According to DFT (PBEsol), Zn<sub>2</sub>ScSb (#139) has a product of resistivity and electron mean free path in the ab plane of 11.01 10⁻¹⁶ Ω m² and a product of resistivity and electron mean free path along the c direction of 7.790 10⁻¹⁶ Ω m².
According to DFT (r2SCAN), GaIn<sub>2</sub>Zr (#139) has a product of resistivity and electron mean free path in the ab plane of 17.30 10⁻¹⁶ Ω m² and a product of resistivity and electron mean free path along the c direction of 19.10 10⁻¹⁶ Ω m².
According to DFT (r2SCAN), ZnAg<sub>2</sub>Au (#123) has a product of resistivity and electron mean free path in the ab plane of 8.988 10⁻¹⁶ Ω m² and a product of resistivity and electron mean free path along the c direction of 8.936 10⁻¹⁶ Ω m².
According to DFT (r2SCAN), WMoPt2 (P4/mmm) (on the lattice of WMoRh2) has a product of resistivity and electron mean free path in the ab plane of 6.673 10⁻¹⁶ Ω m².
According to DFT (PBEsol), NbAs (P-6m2) has a product of resistivity and electron mean free path in the ab plane of 67.31 10⁻¹⁶ Ω m² and a product of resistivity and electron mean free path along the c direction of 36.70 10⁻¹⁶ Ω m².